Calculated properties

Compound & Space group & Functional & HSE06-calculated refractive-index anisotropy Δn & Refractive index from the HSE06 hybrid functional \\
\hline
LiAgF4 & C2/m & HSE06, on the structure from r²SCAN, of the electrons alone, at long wavelengths & 0.377 & 1.648 \\
ordered In$_{0.5}$Al$_{0.5}$Sb & P3m1 & HSE06, on the structure from r²SCAN+rVV10, of the electrons alone, at long wavelengths & 0.085 & 3.320 \\